Simulation summary

According to r²SCAN, orthorhombic Na5VO5 in Pbcm, orthorhombic (remark: without LO-TO splitting) has a highest phonon wavenumber at q = 0 (without LO–TO splitting) of 897 1/cm. At the MACE-MPA-0 (machine-learned potential) level, Y6AlSnC2 in Fm-3m shows a lowest zone-center optical phonon frequency (negative if imaginary) of 25.08 1/cm. At the r2SCAN+SOC level, monoclinic C9H12N4O2S in C2/m, monoclinic shows a VB spin splitting of 0.00 meV, a coefficient α of the SOC-induced valence-band spin splitting of 0.00 eV Å, a SOC-induced conduction-band spin splitting of 0.00 meV and a spin-splitting coefficient αCB of 0.00 eV Å. According to r2SCAN+SOC, electrons in the conduction band of orthorhombic BaV2O6 (barium metavanadate) in C222, orthorhombic has a maximum power factor divided by relaxation time at 300 K of 9.6 ×10¹⁰ W/(m K² s), a maximum power factor divided by relaxation time at 600 K of 15 ×10¹⁰ W/(m K² s) and a maximum power factor divided by relaxation time at 900 K of 15 ×10¹⁰ W/(m K² s). At the r²SCAN level, ScTaFe4 in F-43m shows a principal EFG component Vzz at the Sc site of 0.00 ×10²¹ V/m², a principal EFG component Vzz at the Ta site of 0.00 ×10²¹ V/m², a principal EFG component Vzz at the Fe site of -5.92 ×10²¹ V/m² and an iron electric field gradient (EFG) asymmetry parameter of 0.00. According to r²SCAN, monoclinic Rb2KPbF8 in P2/m, monoclinic has an electron density-of-states effective mass of 10 m_e, an effective density of states in the conduction band at 300 K of 8e+20 cm⁻³, an energy offset of the next same-spin conduction band of 2.03 eV, an exchange splitting between the conduction band minima of the two spin channels of 2.05 eV, a mh* of 32 m_e and a m*_DOS,h of 14 m_e. At the r²SCAN level, BiCu(PO4)2 in P21/m shows a magnitude of the spin contribution to the copper magnetic moment in the presence of SOC of 0.70 μB. At the r²SCAN level, the (0001) hexagonal YPtP surface in P-6m2, hexagonal (top layer half a layer of Y, then PtP) shows an E_vac − EF of 2.31 eV.